Crystal & Space group & Theory & Margin from the conduction edge up to the lowest empty d level by G0W0 from r2SCAN [eV] \\
\hline
rock-salt MnO & Fm-3m & spin-polarised G₀W₀@r2SCAN & 1.75 \\